DFT results

HZO [Pc, No. 7], La_Hf-Sr_Hf associate, ordered mixed crystal
functional: r2SCAN
association energy (La_Hf⁰ + Sr_Hf⁰ ⇌ (La_Hf-Sr_Hf)⁰, positive if bound): 0.19 eV
association energy (La_Hf⁻ + Sr_Hf²⁻ ⇌ (La_Hf-Sr_Hf)³⁻, positive if bound): -0.45 eV

zinc-blende GeSi, B_Ge-Sb_Si associate, ordered mixed crystal
functional: HSE06
association energy (B_Ge⁻ + Sb_Si⁺ ⇌ (B_Ge-Sb_Si)⁰, positive if bound): 0.47 eV